First-principles data

At the PET-OMat-S (machine-learned potential) level, ordered SnSe0.25Te0.75 [P4/mmm] shows a volume of the conventional unit cell of 253.3 Å³ and a number of atoms in the cell of 8.
According to MACE-MPA-0 (machine-learned potential), NiPtBi2 [P-3m1] has a volume of the conventional unit cell (4 atoms) of 86.50 Å³ and a volume per atom of 21.63 Å³.
At the LDA level, CaSn3Te4 [Pm-3m] shows a volume of the conventional unit cell (Z = 1) of 243.5 Å³.
At the r2SCAN level, PbFeC2O6 [R-3m] shows a volume of the conventional unit cell (hexagonal axes) of 355.6 Å³ and a number of atoms in the cell of 30.
According to r2SCAN, Cd4STe3 [R3m] has a volume of the conventional unit cell (hexagonal axes) of 783.8 Å³ and a number of formula units Z of 3.
According to PBE, VO2 [I4/m] has a volume of the conventional unit cell of 292.4 Å³ and a number of formula units Z of 8.
According to PBE, Mg2Pt2TlHgSi2 [P3m1] has a volume of the conventional unit cell (16 atoms) of 332.7 Å³.
According to r2SCAN, ScInSn [I4_1/amd] has a volume of the conventional unit cell (Z = 8) of 551.0 Å³ and a volume per atom of 22.96 Å³.
According to PBEsol, Hf2OF5 [Immm] has a volume of the conventional unit cell of 271.3 Å³ and a number of atoms in the cell of 16.
At the r2SCAN level, BaSrTi2O6 [Cm] shows a volume of the conventional unit cell (20 atoms) of 249.3 Å³.
At the MACE-MPA-0+D3(BJ) (machine-learned potential) level, HfZrN2O [I4mm] shows a volume of the conventional unit cell of 175.7 Å³ and a number of formula units Z of 2.
According to PBE0, MgHfO3 [R3c] has a volume of the conventional unit cell (hexagonal axes, Z = 6) of 341.1 Å³.
At the SevenNet-l3i5 (machine-learned potential) level, Zn5Se4Te [P3m1] shows a volume of the conventional unit cell (20 atoms) of 498.0 Å³.
At the rev-vdW-DF2 level, rock-salt CaS [Fm-3m] shows a volume of the conventional unit cell (Z = 4) of 181.6 Å³.
According to rVV10, SbAsO3 [P2_1/c] has a volume of the conventional unit cell of 327.5 Å³ and a number of formula units Z of 4.
According to vdW-DF-cx, CsDyCdSe3 [Cmcm] has a volume of the conventional unit cell of 731.0 Å³ and a number of formula units Z of 4.
At the HSE06 level, Li2FeGaO4 [I-42m] shows a volume of the conventional unit cell of 173.0 Å³, a number of formula units Z of 2 and a volume per atom of 10.81 Å³.
According to SevenNet-l3i5 (machine-learned potential), CuHg2GaS4 [Aem2] has a volume of the conventional unit cell of 728.0 Å³ and a number of atoms in the cell of 32.
According to r2SCAN, CaPt4Zn2 [I4/mmm] has a volume of the conventional unit cell of 231.7 Å³, a number of atoms in the cell of 14 and a volume per atom of 16.55 Å³.
At the MACE-MPA-0 (machine-learned potential) level, MoFeP2 [P-3m1] shows a volume of the conventional unit cell of 51.31 Å³ and a number of atoms in the cell of 4.
At the r2SCAN level, HfRuN2 [P-3m1] shows a volume of the conventional unit cell (Z = 2) of 88.36 Å³ and a volume per atom of 11.05 Å³.
According to PBE, Al4P3As [R3m] has a volume of the conventional unit cell (hexagonal axes) of 516.0 Å³, a number of formula units Z of 3 and a volume per atom of 21.50 Å³.
At the PBEsol level, In2TiF6 [C2/m] (remark: doubtful) shows a volume of the conventional unit cell (18 atoms) of 312.8 Å³.
According to r2SCAN+D3(BJ)-ATM, RbP3 [I4/mcm] has a volume of the conventional unit cell (16 atoms) of 521.9 Å³ and a volume per atom of 32.62 Å³.
At the MS0 level, monoclinic ScOF [P21/c] shows a volume of the conventional unit cell of 139.9 Å³, a number of formula units Z of 4 and a volume per atom of 11.66 Å³.
According to revPBE, Lu2Ru3Si5 [Ibam] has a volume of the conventional unit cell of 649.7 Å³ and a number of atoms in the cell of 40.
At the SevenNet-l3i5 (machine-learned potential) level, SnGeHfSiO8 [Imm2] shows a volume of the conventional unit cell (24 atoms) of 257.3 Å³ and a volume per atom of 10.72 Å³.
At the r2SCAN+U+rVV10 level, LiTlMn2Cl6 [C2/c] shows a volume of the conventional unit cell (40 atoms) of 1093 Å³.
According to r2SCAN, Ti5Sn2Si [I4/mcm] has a volume of the conventional unit cell of 557.1 Å³ and a number of atoms in the cell of 32.
According to r2SCAN, TaCl5 [C2/m] has a volume of the conventional unit cell of 2061 Å³, a number of formula units Z of 12 and a volume per atom of 28.62 Å³.
At the r2SCAN level, Sm2Bi [I4/mmm] shows a volume of the conventional unit cell of 370.0 Å³ and a number of atoms in the cell of 12.
According to PBEsol, Ba3La6CoCu2 [P-31m] has a volume of the conventional unit cell of 432.5 Å³, a number of formula units Z of 1 and a volume per atom of 36.04 Å³.